Calculated properties

According to r2SCAN+rVV10, SnO$_{2}$Se$_{2}$Cl$_{8}$ (C2/c) has a highest phonon frequency of 824 cm-1, a highest longitudinal phonon frequency at gamma of 824 cm-1, a mean phonon frequency of 213 cm-1, a Debye temperature of the mean phonon frequency of 409 K, a widest phonon gap of 332 cm-1 and a zero point energy of 39.6 meV/atom.

According to r²SCAN, HfTa3Co2 (Fmm2) has a states at Fermi level with spin-orbit coupling of 0.85 per eV per atom and a cohesive energy with spin-orbit coupling of 6.48 eV/atom.